DFT results

formula	space group	case	functional	remark	result
tetragonal Y3Ru2Ga	P4/mmm	-	PET-OMat-S (machine-learned potential)	-	lowest ω_opt(Γ) (< 0 if imaginary) 64.90 cm-1
HZO	Pc	Y_Zr-La_Hf associate, modeled as an ordered alloy	PBE0	the host may rearrange around La_Hf(+1)	pairing energy for (La_Hf-Y_Zr)^{0} from La_Hf^{+} + Y_Zr^{-} (positive = bound) 0.72 eV
half-Heusler ScNiSb	F-43m	-	r²SCAN	-	static relative permittivity 21
Fe4Pt3Ni	P4/mmm	(110) surface, 9.4 Å film	EAM (force field)	-	γ_surf 2.5 J m-2
tetragonal Mg4Mn4Si3Ge	I4mm	-	DFT-LDA	not the ground state	total magnetic moment per atom 0.5 μ_B/atom
tetragonal Sr11Ge4N6	P4/nbm	-	HSE	-	calculated E_gap 0.4 eV
SnSe2 on Mo0.25W0.75S2	-	-	r2SCAN+rVV10 with HSE06 band edges	this method failed a lab check: barrier for holes	valence band offset (bottom layer relative to the top layer) 0.533 eV
tetragonal BaZnGaAl2	I4mm	-	r²SCAN	-	optical absorption per unit volume of a small spherical particle in water between 400 and 700 nm 12 μm²/μm³; optical absorption per unit volume of a small spherical particle in water between 700 and 1350 nm 5.9 μm²/μm³
tetragonal CuBiOTe	P4/nmm	+0.75% uniaxial strain parallel to [100]	GGA-PBEsol	-	lowest ω_opt(Γ) (< 0 if imaginary) 46.69 cm-1
orthorhombic In7N3As3Sb	Imm2	-1.6% uniaxial strain parallel to [001]	r²SCAN	-	calculated E_gap 0.0 eV
orthorhombic FeNi5	Cmmm	-	r²SCAN	-	total magnetic moment per atom 1.1 μ_B/atom
triclinic C9H13ClN2O2	P-1	-	r2SCAN+rVV10	-	hole mass along the a-axis 5.6 m0